Computed values

Q: What does DFT (r2SCAN) give for the (112̄) surface of TiTh₂O₆ in No. 15?
A: The surface energy is 1.02 J/m2.

Q: What does DFT (r2SCAN) give for Ni₂Y₂Sb in No. 127?
A: The L* is 79, the CIELAB a* is 1, the CIELAB b* (+ yellow, − blue) is 4 and the CIELAB chroma is 4.

Q: What does r2SCAN with HSE06 band edges give for interstitial H in Pt₃ZnO₆ in No. 65 (in equilibrium with the phases into which the crystal would decompose)?
A: The energy of defect formation with the Fermi level at the gap centre is 1.18 eV.

Q: What does DFT (r2SCAN) give for K2MgMo2O8·2H2O in P-1?
A: The elastic constant C24 is 6.7 GPa, the elastic constant C25 is 0.9 GPa, the elastic constant C26 is 10.4 GPa, the elastic constant C34 is 3.4 GPa, the elastic constant C35 is -3.9 GPa and the elastic constant C36 is 0.1 GPa.

Q: What does r2SCAN+rVV10 give for AmAgBaS₃ in No. 12?
A: The abs(m_spin) on Am (SOC) is 5.66 Bohr magnetons and the spin contribution to the total magnetic moment with SOC is 5.84 μB per formula unit.

Q: What does DFT-PBEsol give for a neutral N vacancy (site 1 of 4) in AlW₂NbN₄ in No. 6 (32-atom cell) (remark: doubtful: the average over energy may be far from the value at the Fermi level itself, and can even change the other way)?
A: The DOS near EF (about ±0.4 eV) is 0.448 states/eV per atom.

Q: What does DFT (r2SCAN) give for Gd7YO12 in I212121 (at 300 K)?
A: The cubic anharmonic force as a percentage of the harmonic force at classical thermal displacements is 15, the Γ_4ph as a percentage of Γ_total for heat-carrying phonons is 2 and the percentage of κ_lat carried by phonon coherences is 6.

Q: What does hybrid DFT (HSE06) give for NbNaK₂OF₅ in No. 107?
A: The size of the largest magnetic moment inside any niobium atomic sphere is 0.39 Bohr magnetons.